First-principles data

ZnNa6S4 (P63mc, hexagonal), calculated at 300 K; r²SCAN; cutoff frequency for 50% of the phonon heat transport 43 cm⁻¹; cutoff frequency for 90% of the phonon heat transport 137 cm⁻¹
ScY2Te3 (Immm, orthorhombic); r²SCAN+rVV10; E_f -1.4 eV atom⁻¹
HfNi4Ga3 (P4/mmm); r²SCAN; free-carrier plasma energy without interband screening 5.12 eV; minimum Drude plasma frequency over polarization directions 5.01 eV; first (lowest) plasmon energy 16.83 eV; α_s (opaque sample) 45 %; T_vis of a 10 nm film 27 %; spectral extent of optical hyperbolicity 0.00 eV
InCuSeS (I212121, orthorhombic); r²SCAN; pressure derivative of the band gap 43.0 meV/GPa; calculated slope of E_g versus the natural logarithm of volume -2.89 eV; calculated rate of change of the minimum vertical gap with the natural logarithm of volume -2.89 eV; modulus of hydrostatic compression 67.1 GPa
Ag5Ca6 (Immm, orthorhombic); r²SCAN; free-carrier plasma energy without interband screening 4.02 eV; minimum Drude plasma frequency over polarization directions 3.56 eV; first (lowest) plasmon energy 7.15 eV; localised surface plasmon Q factor (−ε_1/ε_2) for 633 nm light 1.3; α_s (opaque sample) 27 %; T_vis of a 10 nm film 52 %
ScYRb2S4(11-20) surface (P-3m1, trigonal), 5.9 Å thin film; HSE06; E_vac − E_VBM 4.6 eV
CdPb3SeTe3 (Cm, monoclinic), (001)-plane biaxial strain: +3%, cell clamped out of plane; r²SCAN; mean in-plane stress (negative in compression) 2.793 GPa
ZrSc2N3 (Immm, orthorhombic), -1.5% [010] uniaxial strain, lateral dimensions fixed; HSE06; lowest optical phonon frequency at Γ (imaginary shown as negative) 222.4 cm⁻¹
Zn3CaMgO5 (Imm2, orthorhombic); PBEsol; low-frequency dielectric constant 9
VNaCs2Br6 (Fm-3m, cubic); HSE06; calculated VBM–CBM gap 2.6 eV
U2CaO6(013) surface (Immm, orthorhombic); r²SCAN; surface formation energy 0.8 J/m^2
Ga2Zn2LuSr (P-3m1, trigonal); SevenNet-l3i5 (machine-learned potential); E_f -0.5 eV atom⁻¹